First-principles data

the study of a defect in HSE06 (in r²SCAN's lattice) run on Ba3Y2O6 (space group I4/mmm), Fe_Y center finished: donor level below the CBM (HSE06) = 3.10 eV, defect acceptor charge transition level (CTL) relative to EV from the HSE06 hybrid functional = 2.90 eV, deepest defect level from the nearest band edge (HSE06) = 1.09 eV
the study of a defect in HSE06 (with r²SCAN's lattice and size correction) run on calcium oxide, Nb_Ca center finished: donor level below the CBM (HSE06) = 1.42 eV, deepest defect level from the nearest band edge (HSE06) = 2.41 eV